Computed values

crystal; space group; theory; result
IrRe₃; P6₃/mmc; r2SCAN; unit cell volume (8 atoms) 116.0 Å³
Cu3In2GaO6; C2/m; MACE-MPA-0 (machine-learned potential); volume of the conventional unit cell (24 atoms) 321.0 Å³